ordered Zr₀.₅Ti₀.₅Ir (space group Cmcm) was studied in r²SCAN, where its calculated band gap with spin-orbit coupling equals 0.00 eV.
Ho₂S₃ (holmium sesquisulfide) (space group P2₁/m) was studied in r²SCAN, where its distance to the next valence band equals 0.12 eV.
Ca4PdSe3 (space group R-3m) was studied in r²SCAN+rVV10, where its net moment equals 0.00 μB per atom.
Within GW (G₀W₀@r²SCAN), YCu₂O₄ (space group C2/c) is found to have a quasiparticle weight at valence top of 0.66 and a quasiparticle weight at conduction bottom of 0.66.
Nd₂O₂Se (neodymium oxyselenide) (space group P-3m1) was studied in HSE06 (remark: 4f levels left out), where its calculated band gap equals 3.13 eV.
La4PSe3 (space group Cmmm) was studied in r²SCAN+rVV10, where its band centre from the Fermi level (filled shells, Se 4p) equals -4.32 eV.
Within r²SCAN, the S 2p core level of BaAg2S2 (space group P-3m1) (reference: 2H-TaS2, in space group 194) is found to have a binding energy from the valence band top of 160.73 eV, a binding energy shift of -0.08 eV, an initial state part of the shift of -0.48 eV and a screening part of the shift of 0.40 eV.
Within r²SCAN+rVV10, RbTbGeBr6 (space group P312) is found to have a hole mass (in the ab plane) of 7.0 m_e and a hole mass (along c) of 9.1 m_e.
BAl₄As₄Sb (space group Imm2) was studied in PBEsol, where its energy of formation equals -0.12 eV per atom.
Within r²SCAN, MgHf₃Ru₂ (space group P4/mmm) is found to have an interband ε2 (0.5 eV) of 38, an interband ε2 (0.75 eV) of 35, an interband ε2 (1 eV) of 30, an interband ε2 (1.25 eV) of 33, an interband ε2 (1.5 eV) of 33 and an interband ε2 (2 eV) of 28.
Within r²SCAN, Pr₂Zn₃Ge₆ (space group Cmcm) is found to have a plasma frequency of 2.86 eV, a rms Fermi velocity of 5.36 ×10⁵ m/s, a resistivity times mean free path of 35.7 ×10⁻¹⁶ Ω m², a lowest plasma frequency of 1.66 eV, a highest plasma frequency of 3.40 eV and a resistivity times mean free path along best axis of 26.5 ×10⁻¹⁶ Ω m².
Within r²SCAN, Hg₂PaF₆ (space group P-31m) is found to have an electrons per atom (filled shells, Hg 5d) of 10, a band centre from the Fermi level (filled shells, Hg 5d) of -5.78 eV, an electrons per atom (filled shells, Pa 6d) of 1.3, a band centre from the Fermi level (filled shells, Pa 6d) of -5.05 eV, an electrons per atom (filled shells, Pa 5f) of 1.4 and a band centre from the Fermi level (filled shells, Pa 5f) of -4.08 eV.